Calculated properties

Bi2Te2S on SnS2 was studied in r2SCAN+rVV10 with HSE06 band edges (remark: this method failed a lab check: barrier for holes), where its valence band offset of the bottom layer with respect to the top layer equals -1.647 eV.
LaUTiO₆ (P3̄1c) was studied in r2SCAN+U, where its per-atom electron population of the occupied U(5f) states equals 2.6, its DOS-weighted average of E − E_VBM over occupied U 5f states equals -1.69 eV, its per-atom electron population of the occupied Ti(3d) states equals 1.9, its DOS-weighted average of E − E_VBM over occupied Ti 3d states equals -4.11 eV, its per-atom electron population of the occupied O(2p) states equals 4.7 and its DOS-weighted average of E − E_VBM over occupied O 2p states equals -3.24 eV.
non-crystalline Te₅₁Se₂₉Ge₂₀ was studied in r2SCAN with HSE06's shift (remark: a learned potential made the glass), where its real part of the refractive index at 1550 nm equals 3.685.
Within r2SCAN + spin-orbit coupling, HgTiO₃ (R3̄c) is found to have a σa/τ (undoped, 900 K) of 0.00018 ×10¹⁸ per Ω m s and a ratio of c-axis electrical conductivity to relaxation time at 900 K without doping of 7.5e-05 ×10¹⁸ per Ω m s.